formula, symmetry, case, method, remark, result
wurtzite magnesium telluride, P63mc, +3% shear deformation between [11-20] and [0001], GGA-PBEsol, -, "lowest zone-center optical phonon frequency (negative if imaginary) 36.30 1/cm; κ_l,avg (300 K) 7.944 W/m·K; basal-plane (⊥ c) lattice thermal conductivity at T = 300 K 7.642 W/m·K; c-axis phonon thermal conductivity κ_ph at T = 300 K 8.547 W/m·K; directionally averaged lattice thermal conductivity at 300 K without isotope scattering 8.167 W/m·K"
orthorhombic Cu2MgSiS4(010)/tetragonal PbTiO3(100) heterostructure, -, -, r2SCAN+rVV10 with HSE06 band edges, -, valence band offset of Cu2MgSiS4 with respect to PbTiO3 0.429 eV; conduction band offset of Cu2MgSiS4 with respect to PbTiO3 0.678 eV
amorphous Zr0.7Mg0.3O1.7 on monolayer WS2, -, -, r2SCAN with hybrid band edges, a learned potential made the glass; this method failed its lab check, conduction band offset of Zr0.7Mg0.3O1.7 with respect to WS2 2.061 eV; valence band offset of WS2 with respect to Zr0.7Mg0.3O1.7 1.567 eV
aluminum monosulfide, Fmm2, -, HSE06+D3, without LO-TO splitting, highest phonon wavenumber at q = 0 (without LO–TO splitting) 510 1/cm
TiTa3O6, R-3, -, r2SCAN+U, -, Fröhlich polaron constant α of conduction electrons 1.88; polaron binding energy E_pol (electron) 123 meV; Fröhlich α (holes) 1.49; E_b (hole polaron) 98 meV; averaged LO-phonon energy E_LO 64 meV
Gd2Fe2I, P63/mmc, -, r²SCAN, -, magnetisation μ_0M 1.08 T; spin polarization of the density of states at the Fermi level 49 %
Y2Ni3ZnSn4 intermetallic, P-4m2, -, r²SCAN, -, Re(ε) at 633 nm 2.6; imaginary dielectric function ε_2(633 nm) 17
BiSnO2Cl, I4mm, -, HSE, -, calculated minimum direct band gap 2.444 eV; hole effective mass (harmonic mean over directions) 2.214 mₑ